Calculated properties

Crystal  Symmetry  Theory  Result
Nb14RuTa  #123  DFT-r2SCAN  (ρλ)_max (worst transport axis) 6.12 ×10⁻¹⁶ Ω m²
CaYRh2  P4/mmm  DFT-r2SCAN  (ρλ)_max (worst transport axis) 12.4 ×10⁻¹⁶ Ω m²
In12Mg6Sn  #166  DFT-r2SCAN  (ρλ)_max (worst transport axis) 16.0 ×10⁻¹⁶ Ω m²
MgPRh2  #62  DFT-r2SCAN  (ρλ)_max (worst transport axis) 33.4 ×10⁻¹⁶ Ω m²
AgRhSr2  #38  DFT-r2SCAN  (ρλ)_max (worst transport axis) 102 ×10⁻¹⁶ Ω m²
CuPtPSe2  Cmc21  DFT-r2SCAN  (ρλ)_max (worst transport axis) 223 ×10⁻¹⁶ Ω m²
Mg3Ni4Sc  #123  DFT-r2SCAN  (ρλ)_max (worst transport axis) 12.3 ×10⁻¹⁶ Ω m²; transport spin polarization 60 %
FeHfSn  #63  DFT-r2SCAN  (ρλ)_max (worst transport axis) 36.7 ×10⁻¹⁶ Ω m²
C4KO12Zn3  #155  DFT-r2SCAN  (ρλ)_max (worst transport axis) 106 ×10⁻¹⁶ Ω m²; transport spin polarization -100 %
Sr2ScAu3Sn4  P-4m2  DFT-r2SCAN  (ρλ)_max (worst transport axis) 105 ×10⁻¹⁶ Ω m²
Ru2TiSn  P4/mmm  DFT-r2SCAN  (ρλ)_max (worst transport axis) 475 ×10⁻¹⁶ Ω m²
TaNb12Rh3  Pmmm  DFT-r2SCAN  (ρλ)_max (worst transport axis) 22.7 ×10⁻¹⁶ Ω m²